SevenNet-0 (machine-learned potential) gives MnIrCoAl (#131) a total-energy difference E − E(ordered F4̄3m) of 74.61 meV atom⁻¹.